First-principles data

We ran DFT (PBEsol) on La2RhPt3Ge4 (P-4m2) and found that its cell volume V (10 atoms) is 187.9 Å³.
When SnGe3 (P-4m2) is calculated with DFT (r2SCAN), the cell volume V is 103.1 Å³ and the number of formula units Z is 1.
We ran DFT (r2SCAN) on Y3Ag (Immm) and found that its cell volume V is 228.6 Å³, its number of atoms in the cell is 8 and its volume per atom is 28.58 Å³.
When LiScS2 (P3m1) is calculated with DFT (PBEsol), the cell volume V is 141.0 Å³ and the number of formula units Z is 2.
We ran DFT (r2SCAN) on ScGaO3 (R3c) and found that its cell volume V (hexagonal axes, 30 atoms) is 318.0 Å³ and its volume per atom is 10.60 Å³.
When Hg3Sn2Se2Te3 (C2/m) is calculated with DFT-LDA, the cell volume V is 528.4 Å³, the number of atoms in the cell is 20 and the volume per atom is 26.42 Å³.
We ran r2SCAN+rVV10 on NiAs-type NiSb and found that its cell volume V (Z = 2) is 67.68 Å³.
We ran rev-vdW-DF2 on SrSnF6 (P-31c) and found that its cell volume V is 275.8 Å³ and its number of formula units Z is 2.
We ran DFT (PBEsol) on AcRhSi3 (I4mm) and found that its cell volume V (10 atoms) is 184.4 Å³ and its volume per atom is 18.44 Å³.
We ran MACE-MPA-0 (machine-learned potential) on Rb2AgInBr6 (Fm-3m) and found that its cell volume V (40 atoms) is 1386 Å³.
When TlInGaI3 (P21/m) is calculated with r2SCAN+rVV10, the cell volume V (12 atoms) is 427.1 Å³ and the volume per atom is 35.59 Å³.
We ran DFT (PBEsol) on Ga4Al2AsSb5 (C2) and found that its cell volume V is 665.0 Å³ and its number of formula units Z is 2.
When Al2NP (P3m1) is calculated with DFT (PBE), the cell volume V is 60.99 Å³, the number of formula units Z is 1 and the volume per atom is 15.25 Å³.
When IrMn7 (Fm-3m) is calculated with OFR2 (remark: doubtful), the cell volume V is 362.9 Å³ and the number of formula units Z is 4.
We ran r2SCAN+rVV10 on Ga2TeSeS (Cc) and found that its cell volume V is 513.4 Å³ and its number of atoms in the cell is 20.
We ran DFT (r2SCAN) on C (Fd-3m) and found that its cell volume V is 45.12 Å³ and its number of atoms in the cell is 8.
We ran r2SCAN+U on VOF (P21) and found that its cell volume V (12 atoms) is 129.0 Å³.
We ran DFT (PBEsol) on PtGe2 (Pnnm) and found that its cell volume V (Z = 2) is 104.6 Å³.
When Hg4Mg2SeTe5 (Cm) is calculated with DFT (PBEsol), the cell volume V (24 atoms) is 793.0 Å³.
When Ti2MoGeSi5 (Cm) is calculated with DFT (PBE), the cell volume V (Z = 2) is 258.8 Å³.
We ran DFT (r2SCAN) on Cu2MgS2 (P41212) and found that its cell volume V (Z = 4) is 409.6 Å³.
When zincite (ZnO) is calculated with DFT (r2SCAN), the cell volume V (Z = 2) is 47.51 Å³.
We ran DFT-LDA on Zn2Cd3Sn3O8 (P4mm) and found that its cell volume V is 242.0 Å³ and its number of formula units Z is 1.
When WRe3AlB4 (Imm2) is calculated with DFT (r2SCAN), the cell volume V (18 atoms) is 187.4 Å³.